Simulation summary

crystal; symmetry; case; theory; displacement of surface silver atoms away from the middle of the slab [Å]; displacement of surface vanadium atoms away from the middle of the slab [Å]
AgV₂(P₂O₇)₂ (001); P-1; terminated by a half layer of AgV over O; r2SCAN; -0.45; -0.55